Calculated properties

Formula	Symmetry	Functional	Result
Ag₂ZnSiTe₄	I-4	a photodiode's simulation (drift-diffusion, with HSE06's gap and AMSET on r2SCAN's bands)	photodiode bandwidth 60.85 GHz; bandwidth-efficiency product 55.90 GHz; saturation current density 13593.3 A/cm²; quantum efficiency at 630 nm 92 %
Ca₅PN₅	Pbcm	a photodiode's simulation (drift-diffusion, with HSE06's gap and AMSET on r2SCAN's bands)	photodiode bandwidth 1.66 GHz; bandwidth-efficiency product 1.66 GHz; saturation current density 291.5 A/cm²; quantum efficiency at 355 nm 100 %